Simulation summary

| Crystal | Space group | Functional | Remark | Result |
|---|---|---|---|---|
| Y3MgAg4 | Im-3m | r2SCAN meta-GGA | - | net moment per formula unit 0.00 μB |
| Mn5Ga2O8 | I-4 | r2SCAN+U | - | net magnetic moment 0.00 μB/formula unit |
| Sc2TiSi | I4/mmm | r2SCAN meta-GGA | - | magnetic moment 0.00 μB/formula unit |
| BaV(BO3)2 | R-3 | r2SCAN+U | the magnetic order is undecided | magnetic moment per formula unit 1.0 μB |
| GdCo2Si2 | I4/mmm | mBEEF | - | total spin moment per formula unit 0.00 μB |
| MgNi3O4 | Pm-3m | r2SCAN+U | - | net magnetisation per formula unit 0.00 μB |
| Fe4PtNi | Pmmm | DFT (PBEsol) | doubtful | net magnetic moment 11.65 μB/formula unit |
| AgNb2Se4 | P3m1 | r2SCAN+rVV10 | - | net magnetic moment 0.00 μB/formula unit |
| BaLaFeNbO6 | Cm | r2SCAN meta-GGA | another spin order may be lower | net magnetic moment 4.0 μB per formula unit |
| Fe2InB2 | Cmmm | r2SCAN meta-GGA | not the ground state | total magnetic moment per formula unit 2.96 μB |
| TlCrOsO6 | P312 | HISS | other calculations of this phase find no net moment | total magnetic moment 3.00 μB per formula unit |
| ErCoZn | Imma | r2SCAN+SOC | another spin order may be lower | magnetic moment 3.87 μB per formula unit |
| Bi7Se11 | P-3m1 | r2SCAN+rVV10 | the magnetic order is undecided | net magnetic moment 0.35 μB/formula unit |
| hexagonal yttrium hydroxide | - | r2SCAN+rVV10 | - | magnetic moment 0.00 μB/formula unit |
| Re2RuC | P-6m2 | r2SCAN meta-GGA | - | total spin moment 0.00 μB/formula unit |
| Ba5Sn3 | I4/mcm | r2SCAN meta-GGA | - | total spin moment 0.00 μB per formula unit |
| Ni4PdCu7 | P-1 | r2SCAN meta-GGA | - | total magnetic moment per formula unit 0.00 μB |
| Sr3Cu2Ge3 | Cmcm | r2SCAN meta-GGA | - | total spin moment per formula unit 0.00 μB |
| NpTi2O6 | C2/m | HSE06 hybrid DFT | the magnetic order is undecided | net magnetic moment 0.00 μB/formula unit |
| VSnPtSe6 | P3m1 | rev-vdW-DF2 | another spin order may be lower | total spin moment 1.24 μB/formula unit |
| Tl2NpPuSe4 | P2/m | r2SCAN+rVV10 | - | magnetic moment per formula unit 0.00 μB |
| TlCeMnS3 | Pnma | r2SCAN meta-GGA | - | total spin moment 0.00 μB per formula unit |
| K2BiPuO6 | Fm-3m | r2SCAN+U | - | total spin moment per formula unit 0.00 μB |
| Cu2ZnSiSe4 (copper zinc silicon selenide) | I-42m | r2SCAN meta-GGA | - | magnetic moment per formula unit 0.00 μB |
| KNaBiSbSe4 | C2 | r2SCAN+rVV10 | - | magnetic moment 0.00 μB/formula unit |
| Mg3HgS4 | P-43m | PBE0 | - | magnetic moment 0.00 μB/formula unit |
| LiLa2RuO6 | P21/c | r2SCAN+rVV10 | - | net moment per formula unit 0.00 μB |
| Fe2AsS3 | Pm | r2SCAN meta-GGA | - | total spin moment 0.00 μB per formula unit |
| CrAs2O7 | P1 | r2SCAN+U | - | total magnetic moment 2.0 μB/formula unit |
| KVF6 (potassium hexafluorovanadate(V)) | Fm-3m | r2SCAN meta-GGA | - | total magnetic moment 0.00 μB per formula unit |
| CoMnFeS4 | Imma | WC | not the ground state | total magnetization 4.52 μB per formula unit |
| Al7IrW12O48 | P1 | r2SCAN meta-GGA | - | total magnetic moment 0.00 μB per formula unit |